Computed values

Formula; Space group; Case; Theory; Remark; Result
SmNbO4; C2/c; electrons; HSE06; -; "(S²σ/τ)_max at room temperature 16 ×10¹⁰ W/(m K² s); (S²σ/τ)_max at T = 600 K 37 ×10¹⁰ W/(m K² s); (S²σ/τ)_max at T = 900 K 47 ×10¹⁰ W/(m K² s)"
RbBrO₃; #160; conduction electrons; r2SCAN+SOC; -; "maximum PF/τ at room temperature with a Seebeck coefficient of at least 100 μV/K in magnitude 4.1 ×10¹⁰ W/(m K² s); maximum PF/τ at 600 K with a Seebeck coefficient of at least 100 μV/K in magnitude 22 ×10¹⁰ W/(m K² s)"
BaCa₂V₂O₈; #148; conduction electrons; r2SCAN+SOC; The electrons are so heavy that they may hop rather than move in bands, which the calculation assumes; "(S²σ/τ)_max at room temperature 11 ×10¹⁰ W/(m K² s); (S²σ/τ)_max at T = 600 K 10 ×10¹⁰ W/(m K² s); (S²σ/τ)_max at T = 900 K 9.2 ×10¹⁰ W/(m K² s)"
SbAs₃Se₆; #11; conduction electrons; HSE06+SOC; -; "(S²σ/τ)_max at room temperature 6.5 ×10¹⁰ W/(m K² s); (S²σ/τ)_max at T = 600 K 12 ×10¹⁰ W/(m K² s); (S²σ/τ)_max at T = 900 K 17 ×10¹⁰ W/(m K² s)"
KTbGeS₄; #4; conduction electrons; r2SCAN+SOC; -; "(S²σ/τ)_max at room temperature 11 ×10¹⁰ W/(m K² s); (S²σ/τ)_max at T = 600 K 18 ×10¹⁰ W/(m K² s); (S²σ/τ)_max at T = 900 K 23 ×10¹⁰ W/(m K² s)"
AgP₂; #14; holes in the valence band; r2SCAN+SOC; The undoped crystal's own electrons and holes change the coefficient by 10 μV/K or more up to 10¹⁸ per cm³ at 900 K, and the second set's often at heavier doping and lower temperature too. Those values hang on the gap, and on giving electrons and holes the same relaxation time. r2SCAN usually makes a gap too narrow. HSE06 gives these bands a gap of 1.23 eV; "maximum PF/τ at room temperature with a Seebeck coefficient of at least 100 μV/K in magnitude 3.5 ×10¹⁰ W/(m K² s); maximum PF/τ at 600 K with a Seebeck coefficient of at least 100 μV/K in magnitude 29 ×10¹⁰ W/(m K² s)"
SmRh3C; Pm-3m; holes; r2SCAN+SOC; The undoped crystal's own electrons and holes change the coefficient by 10 μV/K or more up to 10²⁰ per cm³ at 300 K, up to 10²¹ at 600 K and up to 10²¹ at 900 K, and the second set's often at heavier doping and lower temperature too. Those values, of which some even have their sign reversed, hang on the overlap, and on giving electrons and holes the same relaxation time. r2SCAN can close a real gap. In the DFT code and without spin-orbit coupling, HSE06 gives these bands no gap; "(S²σ/τ)_max at T = 600 K 0.075 ×10¹⁰ W/(m K² s); (S²σ/τ)_max at T = 900 K 0.77 ×10¹⁰ W/(m K² s)"
Ga₂S₃; #44; conduction electrons; HSE06+SOC; -; "(S²σ/τ)_max at room temperature 7.1 ×10¹⁰ W/(m K² s); (S²σ/τ)_max at T = 600 K 23 ×10¹⁰ W/(m K² s); (S²σ/τ)_max at T = 900 K 43 ×10¹⁰ W/(m K² s)"
YCu2ScTe4; P2/m; holes; HSE06+SOC; -; "(S²σ/τ)_max at room temperature 3.8 ×10¹⁰ W/(m K² s); (S²σ/τ)_max at T = 600 K 13 ×10¹⁰ W/(m K² s); (S²σ/τ)_max at T = 900 K 24 ×10¹⁰ W/(m K² s)"
Sr₃P₃N₇; #13; conduction electrons; HSE06+SOC; -; "(S²σ/τ)_max at room temperature 13 ×10¹⁰ W/(m K² s); (S²σ/τ)_max at T = 600 K 22 ×10¹⁰ W/(m K² s); (S²σ/τ)_max at T = 900 K 25 ×10¹⁰ W/(m K² s)"
Ag2HgSnSe2S2; C2; holes; r2SCAN+SOC; The undoped crystal's own electrons and holes change the coefficient by 10 μV/K or more up to 10¹⁸ per cm³ at 300 K, up to 10¹⁹ at 600 K and up to 10²⁰ at 900 K, and the second set's often at heavier doping and lower temperature too. Those values, of which some even have their sign reversed, hang on the gap, and on giving electrons and holes the same relaxation time. r2SCAN usually makes a gap too narrow. HSE06 gives these bands a gap of 0.74 eV; maximum PF/τ at room temperature with a Seebeck coefficient of at least 100 μV/K in magnitude 13 ×10¹⁰ W/(m K² s)
Nb₂Co₂GaSb; #122; holes in the valence band; HSE06+SOC; -; "(S²σ/τ)_max at room temperature 11 ×10¹⁰ W/(m K² s); (S²σ/τ)_max at T = 600 K 32 ×10¹⁰ W/(m K² s); (S²σ/τ)_max at T = 900 K 49 ×10¹⁰ W/(m K² s)"
GeSi₃O₈; #154; holes in the valence band; HSE06+SOC; The holes are so heavy that they may hop rather than move in bands, which the calculation assumes; "(S²σ/τ)_max at T = 600 K 12 ×10¹⁰ W/(m K² s); (S²σ/τ)_max at T = 900 K 12 ×10¹⁰ W/(m K² s)"
BaBiO₂Cl; #63; holes in the valence band; HSE06+SOC; -; "(S²σ/τ)_max at room temperature 10 ×10¹⁰ W/(m K² s); (S²σ/τ)_max at T = 600 K 18 ×10¹⁰ W/(m K² s); (S²σ/τ)_max at T = 900 K 24 ×10¹⁰ W/(m K² s)"
AgAuIn₂O₄; #187; holes in the valence band; HSE06+SOC; -; "(S²σ/τ)_max at room temperature 40 ×10¹⁰ W/(m K² s); (S²σ/τ)_max at T = 600 K 64 ×10¹⁰ W/(m K² s); (S²σ/τ)_max at T = 900 K 78 ×10¹⁰ W/(m K² s)"
V₂O₅; #9; holes in the valence band; HSE06+SOC; -; "(S²σ/τ)_max at room temperature 14 ×10¹⁰ W/(m K² s); (S²σ/τ)_max at T = 600 K 24 ×10¹⁰ W/(m K² s); (S²σ/τ)_max at T = 900 K 28 ×10¹⁰ W/(m K² s)"